Ba2(SO4)2·H2O in P3121, carriers: electrons by HSE06 with spin-orbit coupling where it matters, at 300 K -> conduction-band DOS effective mass from HSE06 0.59 m₀